* palladium phosphide (Pd₉P) in P6̄2m, #189, (0001) face: r²SCAN specific surface energy 1.4 J m⁻²
* rock-salt TiN in Fm-3m, (001) surface, 12.6 Å film: WC (remark: doubtful: it includes the strain energy of another functional's geometry) specific surface energy 1.4 J m⁻²
* LiNbO3-type LiO₃Ta, (112̄0) face, 10.3 Å slab: GGA-PBEsol specific surface energy 1.3 J m⁻²
* platinum sulfide (PtS₂) in Pa3̄, #205, (111) face, 10.1 Å slab: GGA-PBEsol specific surface energy 0.5 J m⁻²